Compound & Space group & Method & Result \\
\hline
K3Mn2F7 & I4/mmm & r²SCAN+U & unit-cell volume 377.5 Å³; number of formula units Z 2 \\
TeCl$_{3}$ & Cm, #8 & HSE06+D3 & unit cell volume (16 atoms) 518.5 Å³; volume per atom 32.41 Å³ \\
AgMg$_{2}$GaS$_{4}$ & I$\bar{4}$2m, #121 & r²SCANh & conventional cell volume (Z = 2) 353.1 Å³ \\
NiSn$_{2}$ & I4/mcm, #140 & PBEsol & unit cell volume 221.8 Å³; number of atoms in the cell 12; volume per atom 18.48 Å³ \\
La$_{3}$Co$_{4}$Ge$_{4}$ & I$\bar{4}$3m, #217 & r2SCAN & unit cell volume (22 atoms) 412.3 Å³ \\
HfPt$_{4}$Se$_{7}$Te$_{3}$ & P3m1, #156 & r²SCAN+rVV10 & unit cell volume 351.6 Å³; number of formula units Z 1 \\
CaLaAl$_{2}$Si$_{2}$ & C2/m, #12 & vdW-DF3-opt2 & unit-cell volume (Z = 2) 268.2 Å³; volume per atom 22.35 Å³ \\
Ni$_{2}$CuSn & Pm$\bar{3}$m, #221 & PET-OMat-S (machine-learned potential) & volume of the conventional unit cell (16 atoms) 214.8 Å³ \\
In$_{2}$TaNbO$_{8}$ & P2, #3 & PBEsol & conventional cell volume 145.0 Å³; number of formula units Z 1; volume per atom 12.08 Å³ \\
Sn3Ge2 & R-3m & GFN1-xTB (tight binding) & unit cell volume (hexagonal axes) 281.6 Å³; number of atoms in the cell 15; volume per atom 18.77 Å³ \\
RbHg$_{2}$AlTe$_{4}$ & I222, #23 & PBEsol & volume of the unit cell (Z = 2) 570.2 Å³; volume per atom 35.64 Å³ \\
NaScH$_{4}$ & Cmcm, #63 & optB88-vdW & unit-cell volume 276.1 Å³; number of formula units Z 4 \\
Ir2CuAl & P3m1 & PET-OMat-S (machine-learned potential) & unit cell volume (Z = 1) 55.75 Å³; volume per atom 13.94 Å³ \\
ZrAg$_{5}$O$_{3}$ & P31m, #157 & r2SCAN & unit cell volume (9 atoms) 138.1 Å³ \\
ThZr$_{2}$Se$_{3}$S$_{3}$ & C2/m, #12 & r²SCAN+rVV10 & unit-cell volume 912.2 Å³; number of atoms in the cell 36 \\
CsCl-type MgAg & - & PBEsol & cell volume 35.39 Å³; number of atoms in the cell 2 \\
AsSBr & P6$_{3}$mc, #186 & vdW-DF-C09 & volume of the unit cell (6 atoms) 143.6 Å³; volume per atom 23.93 Å³ \\
niobium monoxide (NbO) & Pm$\bar{3}$m, #221 & r²SCAN+rVV10 & volume of the unit cell (6 atoms) 76.41 Å³ \\
L12 YIn$_{3}$ & - & vdW-DF-cx & conventional cell volume (Z = 1) 96.63 Å³; volume per atom 24.16 Å³ \\
ordered Mo$_{0.5}$W$_{0.5}$S$_{1.5}$Se$_{0.5}$ & Pm, #6 & rVV10 & conventional cell volume 115.4 Å³; number of atoms in the cell 6 \\
LaBi(BO3)2 & P21/m & PBE & unit-cell volume 249.4 Å³; number of atoms in the cell 20 \\
spinel iron thioindate & - & r2SCAN & volume of the unit cell 1197 Å³; number of atoms in the cell 56 \\
SrHgPb & P6$_{3}$mc, #186 & r2SCAN & unit-cell volume 183.1 Å³; number of formula units Z 2; volume per atom 30.52 Å³ \\
BaAgBi & P63/mmc & r2SCAN & volume of the conventional unit cell 201.0 Å³; number of atoms in the cell 6; volume per atom 33.51 Å³ \\